BaGeOF4 (Pbcm), N on O's site, in the growth that favours it most | r2SCAN with HSE06 band edges | formation energy with the Fermi level at midgap 3.01 eV
CaGeO₃ (I4₁/a, No. 88), O interstitial (Oᵢ), Δμ at the growth limit of lowest defect ΔHf | r2SCAN with HSE06 band edges | formation energy with the Fermi level at midgap 2.92 eV
GeS (P2₁/m, No. 11), O on the S site (OS), Δμ at the growth limit of lowest defect ΔHf | r2SCAN+rVV10 with HSE06 band edges (remark: The perfect crystal gains by a distortion that a defect or a carrier set off in another calculation, so it is probably unstable at 0 K, and these numbers are for the undistorted form) | formation energy with the Fermi level at midgap 0.82 eV
Ba₃P₆O₆N₈ (P3̄, No. 147), N interstitial (Nᵢ), equilibrated with the crystal's decomposition phases | r2SCAN with HSE06 band edges (remark: further charges may be stable) | formation energy with the Fermi level at midgap 2.48 eV
Ti₄Ag₂O₉ (C2/m, No. 12), vacant Ag site (VAg), 4i site, fractional coordinates 0.02, 0, 0.38, in equilibrium with the competing phases the host would decompose into | r2SCAN with HSE06 band edges (remark: further charges may be stable) | formation energy with the Fermi level at midgap -0.15 eV
chalcostibite CuSbS₂, S-on-Sb antisite (SSb), Δμ at the growth limit of lowest defect ΔHf | r2SCAN+rVV10 with HSE06 band edges | formation energy with the Fermi level at midgap 2.18 eV
hexagonal BN, P on the N site (PN), Δμ at the growth limit of lowest defect ΔHf | r2SCAN+rVV10 with HSE06 band edges | formation energy with the Fermi level at midgap 3.63 eV
Cs₂GeCl₆ (Fm3̄m, No. 225), H in an interstitial position (Hᵢ), Δμ at the growth limit of lowest defect ΔHf | r2SCAN+rVV10 with HSE06 band edges | formation energy with the Fermi level at midgap 0.57 eV